DFT results

InNiY2 (No. 38) by r2SCAN → conventional cell volume (Z = 2) 192.1 Å³
C14 Laves phase Zn2Mg by r2SCAN → unit cell volume 192.1 Å³, number of formula units Z 4